{"formula": "Ba4 O9 Ta2(01-11)", "sg": "P321", "xc": "DFT-r2SCAN", "surface energy γ [J/m2]": 0.88}